Calculated properties

formula & space group & method & result \\
\hline
La4IrZn3 & P4/mmm & r²SCAN+SOC & volume of the conventional unit cell (8 atoms) 203.5 Å³ \\
Ba2YPuO6 & I4/m & r²SCAN+U & cell volume V (Z = 2) 325.6 Å³ \\
monoclinic HfTi₂Nb₃N₆ & #12 & SevenNet-0 (machine-learned potential) & unit-cell volume 257.7 Å³; number of formula units Z 2 \\
trigonal CsNaLiSb & #164 & r²SCAN+rVV10 & unit cell volume 268.4 Å³; number of atoms in the cell 8 \\
monoclinic KUBr₅ & #15 & r²SCAN+U & volume of the unit cell 1126 Å³; number of formula units Z 4 \\
Ba2HgS5 & Pnma & r²SCAN+rVV10 & conventional cell volume 875.5 Å³; number of atoms in the cell 32; volume per atom 27.36 Å³ \\
trigonal Ba₆PdCu & #163 & DFT-r2SCAN & unit cell volume (Z = 2) 825.6 Å³ \\
tetragonal Hf₃Ru₂Ag & #123 & DFT-r2SCAN & volume of the conventional unit cell (Z = 1) 106.8 Å³ \\
cubic Ba₂TiTaO₆ & #225 & DFT-PBEsol & volume of the conventional unit cell 527.1 Å³; number of atoms in the cell 40 \\
YSc2GaN4 & P1 & DFT (LDA) & unit cell volume (Z = 2) 184.5 Å³ \\
K2Zn(TeO3)2 & R-3m & DFT-r2SCAN & volume of the unit cell (hexagonal axes, 33 atoms) 549.1 Å³ \\
tetragonal Mg₂ZrSc₅Ru₄ & #139 & PET-MAD-S 1.6 (machine-learned potential) & unit-cell volume 458.8 Å³; number of atoms in the cell 24 \\
rhombohedral Al₄P₃As & #160 & PET-OMAD-S+D3(BJ) (machine-learned potential) & cell volume V (hexagonal axes) 984.4 Å³; number of formula units Z 6 \\
tetragonal Cs₃TaSe₄ & #121 & DFT-r2SCAN & unit cell volume (16 atoms) 822.7 Å³ \\
alpha-Li₂O & - & LAK & volume of the conventional unit cell (12 atoms) 97.20 Å³; volume per atom 8.100 Å³ \\
tetragonal TaZr₂ & #139 & r²SCAN+SOC & cell volume (6 atoms) 131.7 Å³ \\